DFT results

BEEF-vdW predicts that cubic Cs2RbIrH6 (#225) has a conventional cell volume (Z = 4) of 756.8 Å³ and a volume per atom of 18.92 Å³.
DFT-PBEsol gives W (P63/mmc) a unit cell volume (2 atoms) of 32.07 Å³ and a volume per atom of 16.04 Å³.
DFT-PBEsol gives Ge4S2SeTe (Cm) a unit cell volume (16 atoms) of 348.3 Å³.
DFT-r2SCAN gives ScZrAl (P63/mmc) a unit-cell volume (Z = 2) of 125.9 Å³.
BEEF-vdW predicts that MgFePt2 (P4/mmm) has a conventional cell volume (4 atoms) of 60.80 Å³.
DFT-r2SCAN predicts that tetragonal MgZr2Ir3 (#123) has a volume of the unit cell (Z = 1) of 102.0 Å³.
vdW-DF-cx gives hexagonal CuSe a unit cell volume of 237.1 Å³ and a number of formula units Z of 6.
Stillinger-Weber (force field) predicts that orthorhombic Zn2SSe (#31) has a cell volume of 171.3 Å³ and a number of formula units Z of 2.
DFT-PBEsol gives hexagonal CrIr3 (#194) a unit cell volume of 106.9 Å³ and a number of atoms in the cell of 8.
DFT-r2SCAN predicts that orthorhombic MoAl6 (#63) has a unit cell volume (28 atoms) of 465.1 Å³.
DFT-r2SCAN predicts that rhombohedral Pb4Cu3TcO12 (#146) has a unit cell volume (hexagonal axes) of 738.6 Å³, a number of atoms in the cell of 60 and a volume per atom of 12.31 Å³.
DFT-r2SCAN predicts that monoclinic Ca3ZnO4 (#6) has a conventional cell volume (Z = 1) of 122.6 Å³.
DFT-HSE06 predicts that rhombohedral Ni16Sn15GeO48 (#146) has a cell volume V (hexagonal axes) of 2642 Å³, a number of atoms in the cell of 240 and a volume per atom of 11.01 Å³.
DFT-r2SCAN predicts that orthorhombic CeNi4Si (#65) has a volume of the conventional unit cell (12 atoms) of 162.2 Å³.
PBEsol+D3(BJ) gives InGa2As2Bi (P3m1) a volume of the conventional unit cell of 159.3 Å³ and a number of atoms in the cell of 6.
DFT-r2SCAN gives tetragonal BiInSnO6 (#102) a cell volume of 232.2 Å³ and a number of atoms in the cell of 18.